Simulation summary

| Formula | Symmetry | Functional | Result |
|---|---|---|---|
| ReMoO6 | P4mm | DFT (PBEsol) | cell volume 108.0 Å³; number of formula units Z 1 |
| tetragonal Cu6Sr2As5 | #139 | PET-OMat-S (machine-learned potential) | cell volume 475.1 Å³; number of atoms in the cell 26 |
| SrCuBiF | P4/nmm | DFT (PBEsol) | cell volume (8 atoms) 169.2 Å³ |
| CsAlGe2O6 | I41/a | r2SCAN+rVV10 | cell volume (Z = 16) 2688 Å³ |
| rhombohedral Co4TaTi3 | #166 | r2SCAN meta-GGA | cell volume (hexagonal axes) 326.9 Å³; number of formula units Z 3 |
| monoclinic AgGePH3Br3 | #9 | HSE06 hybrid DFT | cell volume (36 atoms) 927.7 Å³; volume per atom 25.77 Å³ |
| triclinic BiLi5O5 | #2 | HSE06 hybrid DFT | cell volume 228.8 Å³; number of atoms in the cell 22; volume per atom 10.40 Å³ |
| delta-Ni2Al3 | - | EAM (force field) | cell volume 78.66 Å³; number of formula units Z 1 |
| orthorhombic Au2PdHf | #59 | r2SCAN meta-GGA | cell volume (8 atoms) 137.8 Å³ |
| rhombohedral AuScO2 | #166 | OFR2 | cell volume (hexagonal axes) 164.0 Å³; number of atoms in the cell 12 |
| alpha-Sn | Fd-3m | LAK | cell volume 304.4 Å³; number of atoms in the cell 8 |
| Ga2AlPN2 | Imm2 | PET-OMAD-S (machine-learned potential) | cell volume (12 atoms) 164.8 Å³; volume per atom 13.73 Å³ |
| orthorhombic Al3MnMg2 | #63 | r2SCAN meta-GGA | cell volume (Z = 4) 412.6 Å³ |
| cubic SnS2O8 | #205 | HSE06 hybrid DFT | cell volume (44 atoms) 521.0 Å³ |
| ferroelectric SnPS3 | - | r2SCAN+rVV10 | cell volume 467.0 Å³; number of atoms in the cell 20 |
| hauerite (MnS2) | - | vdW-DF-cx | cell volume (12 atoms) 163.6 Å³; volume per atom 13.63 Å³ |
| orthorhombic TeO2 | #46 | SevenNet-l3i5 (machine-learned potential) | cell volume 422.2 Å³; number of formula units Z 8; volume per atom 17.59 Å³ |
| Co3Si4O12 | C2/m | r2SCAN meta-GGA | cell volume (Z = 2) 437.0 Å³ |
| LaScNi2C4 | C2/m | r2SCAN meta-GGA | cell volume (16 atoms) 195.4 Å³ |
| orthorhombic WTiO5 | #31 | DFT (PBEsol) | cell volume (14 atoms) 183.4 Å³ |
| orthorhombic Pt3TcO6 | #65 | r2SCAN+rVV10 | cell volume (Z = 2) 224.4 Å³ |
| orthorhombic WV3Si2 | #42 | PET-OMAD-S (machine-learned potential) | cell volume (24 atoms) 317.9 Å³ |
| cubic Zn6Si2NF | #225 | PBEsol+U | cell volume (Z = 4) 552.0 Å³ |
| LuZrZnCd | I4/mmm | DFT (PBEsol) | cell volume 329.3 Å³; number of atoms in the cell 16 |